(100)-oriented Li4K6O5 surface (No. 17) by DFT-r2SCAN (remark: the crystal distorts in a learned potential) → surface ionization energy (IE) calculated with a semilocal XC functional 1.46 eV, surface electron affinity (semilocal DFT) -0.31 eV
Ba2SF2 (P-3m1), (0001) surface by r2SCAN+rVV10 → surface ionization energy (IE) calculated with a semilocal XC functional 4.57 eV, surface electron affinity (semilocal DFT) 0.95 eV
(010)-oriented BeMgCs2As2 surface (No. 72) by r2SCAN+rVV10 → surface ionization energy (IE) calculated with a semilocal XC functional 1.31 eV, surface electron affinity (semilocal DFT) 0.11 eV
(011)-oriented AlCdCuS3 surface (No. 20) by r2SCAN+rVV10 → surface ionization energy (IE) calculated with a semilocal XC functional 5.52 eV, surface electron affinity (semilocal DFT) 4.00 eV
(100)-oriented ZnPdB2O6 surface (No. 14) by r2SCAN+rVV10 → surface ionization energy (IE) calculated with a semilocal XC functional 7.64 eV, surface electron affinity (semilocal DFT) 6.58 eV
(100)-oriented rocksalt barium polonide surface, atoms: as cut by r2SCAN+rVV10 → surface ionization energy (IE) calculated with a semilocal XC functional 4.18 eV, surface electron affinity (semilocal DFT) 2.55 eV